Computed values

crystal	symmetry	theory	volume of the conventional unit cell (Z = 1) [Å³]	volume per atom [Å³]
CdO	Pm-3m	DFT-r2SCAN	24.10	12.05